* tetragonal PbMg2O4 in No. 91: r2SCAN volume of the conventional unit cell 341.9 Å³, number of atoms in the cell 28
* hexagonal YCl3 in No. 193: vdW-DF-cx volume of the conventional unit cell (Z = 2) 256.7 Å³
* CaAl2Si2-type BaCd2As2: r2SCAN+rVV10 volume of the conventional unit cell 136.0 Å³, number of formula units Z 1
* LaY2Mn4Sn4 in Immm: PBEsol volume of the conventional unit cell 471.9 Å³, number of formula units Z 2, volume per atom 21.45 Å³
* RbCoAlAs2 in P42/mmc: r2SCAN+rVV10 volume of the conventional unit cell 230.7 Å³, number of atoms in the cell 10
* 2H-SiC in No. 186: PBEsol volume of the conventional unit cell 41.29 Å³, number of formula units Z 2, volume per atom 10.32 Å³
* V2BS in P63/mmc: PBE volume of the conventional unit cell 92.88 Å³, number of atoms in the cell 8
* L21 Ni2TaAl: vdW-DF-cx volume of the conventional unit cell 208.6 Å³, number of formula units Z 4